Simulation summary

ZnO-GeO₂-WO₃ glass (30 mol% GeO₂ and 19 mol% WO₃, balance ZnO) by r2SCAN+rVV10 (remark: a learned potential made the glass; this method failed its lab check; its conductivities tend to be low) → κAF at room temperature 0.639 W/(m K), thermal diffusivity κ/(ρc) at room temperature 0.268 mm²/s
ordered Ba₀.₅Sr₀.₅ (Cmmm, no. 65) by DFT-r2SCAN → imaginary dielectric function ε2 (interband only) at 3 eV 2.5, imaginary dielectric function ε2 (interband only) at 5 eV 1.4
Li₂VOF₄ (Cc, no. 9) by r2SCAN+U → minimum vanadium–oxygen bond distance d_min 1.64 Å, minimum lithium–fluorine bond distance d_min 1.87 Å, minimum vanadium–fluorine bond distance d_min 1.90 Å
CdThBr₆ (C2/m, no. 12) by HSE06+D3(BJ) → effective mass of electrons 0.51 m0
FeTiO₃ (R-3c, no. 167), randomly mixed alloy by r2SCAN+U → mixing energy per atom (ΔE_mix) -120.2 meV/atom, interaction parameter Ω -1.202 eV per shared site, total spin moment per atom 0.00 μB/atom, mass per unit volume 4.74 g cm⁻³, departure of the cell volume from Vegard's law (positive if larger) 1.6 %
ordered CdSn₀.₅Si₀.₅P₂ (I-4, no. 82), V_Si center by DFT-HSE06 (remark: further charges may be stable) → (+2/+1) thermodynamic transition level above the valence band edge 0.31 eV, (+2/+1) thermodynamic transition level below the conduction band edge 1.64 eV, (+1/0) thermodynamic transition level above the valence band edge 0.43 eV, (+1/0) thermodynamic transition level below the conduction band edge 1.53 eV, (0/−2) thermodynamic transition level above the valence band edge 1.84 eV, (0/−2) thermodynamic transition level below the conduction band edge 0.12 eV
Si, Znᵢ center, in the growth that favours it most by r2SCAN with HSE06 band edges (remark: further charges may be stable) → formation energy E_f of the defect with charge +1 for a Fermi level at the top of the valence band 1.85 eV, formation energy E_f of the defect with charge 0 for a Fermi level at the top of the valence band 2.72 eV
Li2Te (P63/mmc) by SG4 → softest optical mode frequency at q = 0 (negative if unstable) 57.04 cm-1
CsLiYBr₅ (C2/c, no. 15) by r2SCAN+rVV10 → minimum lithium–bromine bond distance d_min 2.51 Å, minimum yttrium–bromine bond distance d_min 2.77 Å, minimum cesium–bromine bond distance d_min 3.50 Å
B₅N₃As₂ (Cm, no. 8), -1% biaxial strain in the (001) plane by v2-sregTM → average DOS within approximately ±0.2 eV of the Fermi level 0.019 states/eV per atom
AlCrSnO₆ (P4₂nm, no. 102), at 300 K by r2SCAN+U → median mean free path of heat-carrying phonons 39 nm, median heat-carrier speed 4.1 km/s, median heat-carrier lifetime 8.2 ps
NiCN₂ (P6₃/mmc, no. 194) by DFT-r2SCAN → energy offset ΔE to the next same-spin valence band 0.00 eV
Sc3Pt2Zn (P-3m1) by DFT-r2SCAN → ħω_p 4.76 eV, root-mean-square Fermi velocity 5.44 ×10⁵ m/s, product of resistivity and mean free path 12.5 ×10⁻¹⁶ Ω m², minimum plasma frequency 3.83 eV, largest principal value of ωp 5.17 eV, electrical resistivity times electron mean free path (ρ·λ) for transport along the best axis 10.8 ×10⁻¹⁶ Ω m²
LiGaSe₂ (P2/m, no. 10) by r2SCAN+rVV10 → mass per unit volume 4.14 g cm⁻³, E_hull (compound itself excluded from the hull) 97 meV/atom, energy of cohesion 3.45 eV atom⁻¹ [experimental value: LiGaSe2 (Pna21): density = 4.24 g/cm³ (single crystal, calculated from X-ray cell)]
AgAuZn₂ (P4/mmm, no. 123) by DFT-r2SCAN → unscreened free-carrier plasma energy ħω_p 9.15 eV, minimum unscreened ħω_p over polarizations 9.02 eV, plasmonic figure of merit −ε′/ε″ at 633 nm 1.1, solar-weighted absorptance of an optically thick sample 17 %, T_vis of a 10 nm film 27 %, hyperbolic bandwidth 0.00 eV
GeC (P6₃/mmc, no. 194) by DFT-HSE06 (remark: doubtful: it includes the strain energy of another functional's geometry) → ΔHf 0.83 eV atom⁻¹